{"compound": "ordered InSe0.5S0.5", "space_group": "#160", "system": "2D slab, 3-layer slab", "method": "PBE+D3(BJ)", "cleaving energy [J m-2]": 0.32}
{"compound": "GeBi2Te4", "space_group": "#160", "system": "2D slab, 2-layer slab", "method": "DFT-LDA", "cleaving energy [J m-2]": 0.37}
{"compound": "ordered InTe0.5Se0.5", "space_group": "#160", "system": "2D slab, 3-layer slab", "method": "MACE-MPA-0+D3(BJ) (machine-learned potential)", "cleaving energy [J m-2]": 0.31}
{"compound": "WSSe", "space_group": "R3m", "system": "sheet, 2 layers", "method": "PBE+D3(BJ)", "cleaving energy [J m-2]": 0.63}
{"compound": "ordered In0.5Ga0.5Se", "space_group": "#6", "system": "2D slab, 2-layer slab", "method": "CHGNet 0.3.0+D3(BJ) (machine-learned potential)", "cleaving energy [J m-2]": 0.39}
{"compound": "In2GaTe4", "space_group": "#156", "system": "2D slab, 2-layer slab", "method": "DFT-LDA", "cleaving energy [J m-2]": 0.28}
{"compound": "orthorhombic MoO3", "system": "2D slab, 1-layer-thick film", "method": "DFT-LDA", "cleaving energy [J m-2]": 0.41}
{"compound": "4H-SnS2", "space_group": "P63mc", "system": "sheet, 1 layer", "method": "SevenNet-0+D3(BJ) (machine-learned potential)", "cleaving energy [J m-2]": 0.28}
{"compound": "BN", "space_group": "#187", "system": "2D slab, 4-layer slab", "method": "rev-vdW-DF2", "cleaving energy [J m-2]": 0.39}
{"compound": "Bi5SbTe9", "space_group": "#8", "system": "2D slab, 2-layer slab", "method": "PET-MAD-S 1.6+D3(BJ) (machine-learned potential)", "cleaving energy [J m-2]": 0.33}
{"compound": "PbCdTe2", "space_group": "#186", "system": "2D slab, 3-layer slab", "method": "rVV10", "cleaving energy [J m-2]": 1.10}
{"compound": "Zr2Se3S", "space_group": "Cm", "system": "sheet, 1 layer", "method": "DFT-LDA", "cleaving energy [J m-2]": 0.25}
{"compound": "BiSbTe3", "space_group": "#160", "system": "2D slab, 3-layer slab", "method": "PBE+D3(BJ)", "cleaving energy [J m-2]": 0.47}
{"compound": "epsilon-InSe", "space_group": "P-6m2", "system": "sheet, 1 layer", "method": "PET-MAD-S 1.6+D3(BJ) (machine-learned potential)", "cleaving energy [J m-2]": 0.29}
{"compound": "β-V2O5", "space_group": "P21/m", "system": "sheet, 1 layer", "method": "rev-vdW-DF2", "cleaving energy [J m-2]": 0.34}
{"compound": "GeP", "space_group": "#12", "system": "2D slab, 1-layer-thick film", "method": "PBE+D3(BJ)", "cleaving energy [J m-2]": 0.51}
{"compound": "TaWS3Se", "space_group": "#12", "system": "2D slab, 2-layer slab", "method": "r2SCAN+rVV10", "cleaving energy [J m-2]": 0.39}
{"compound": "MgAl2H8", "space_group": "#164", "system": "2D slab, 2-layer slab", "method": "r2SCAN+D3(BJ)", "cleaving energy [J m-2]": 0.40}
{"compound": "ScTaS6", "space_group": "Pm", "system": "sheet, 1 layer", "method": "optB88-vdW", "cleaving energy [J m-2]": 0.54}
{"compound": "1T-HfS2", "space_group": "#164", "system": "2D slab, 1-layer-thick film", "method": "PET-MAD-S 1.6+D3(BJ) (machine-learned potential)", "cleaving energy [J m-2]": 0.34}
{"compound": "1T-VTe2", "system": "2D slab, 4-layer slab", "method": "r2SCAN+D3(BJ)", "cleaving energy [J m-2]": 0.47}
{"compound": "PtNiO4", "space_group": "#12", "system": "2D slab, 1-layer-thick film", "method": "PBE+D3(BJ)", "cleaving energy [J m-2]": 0.38}
{"compound": "ordered In0.75Ga0.25S", "space_group": "#8", "system": "2D slab, 2-layer slab", "method": "DFT-LDA", "cleaving energy [J m-2]": 0.24}
{"compound": "TiSnS3Se", "space_group": "#6", "system": "2D slab, 1-layer-thick film", "method": "PBE+D3(BJ)", "cleaving energy [J m-2]": 0.39}
{"compound": "rhombohedral graphite (C)", "system": "2D slab, 5-layer slab", "method": "DFT-LDA", "remark": "doubtful", "cleaving energy [J m-2]": 0.18}
{"compound": "PbSnI4", "space_group": "#10", "system": "2D slab, 3-layer slab", "method": "PBE+D3(BJ)", "cleaving energy [J m-2]": 0.21}
{"compound": "ordered PtSe0.25S1.75", "space_group": "#156", "system": "2D slab, 3-layer slab", "method": "PBE+D3(BJ)", "cleaving energy [J m-2]": 0.63}
{"compound": "HfSnS2Se2", "space_group": "Pm", "system": "sheet, 2 layers", "method": "PBE+D3(BJ)", "cleaving energy [J m-2]": 0.36}
{"compound": "Sb2SeTe2", "space_group": "#6", "system": "2D slab, 1-layer-thick film", "method": "PBE+D3(BJ)", "cleaving energy [J m-2]": 0.44}
{"compound": "WMoS3Se", "space_group": "#6", "system": "2D slab, 1-layer-thick film", "method": "PBE+D3(BJ)", "cleaving energy [J m-2]": 0.55}
{"compound": "ordered Sn0.5Ge0.5Se", "space_group": "#11", "system": "2D slab, 1-layer-thick film", "method": "rev-vdW-DF2", "cleaving energy [J m-2]": 0.48}
{"compound": "As2S3", "space_group": "#14", "system": "2D slab, 2-layer slab", "method": "PBE+D3(BJ)", "cleaving energy [J m-2]": 0.41}